Calculated properties

ordered Hf0.5Ti1.5SiC3 [P3m1], +2.4% uniaxial strain along [11-20], other dimensions held by HSE → calculated minimum direct energy gap 1.495 eV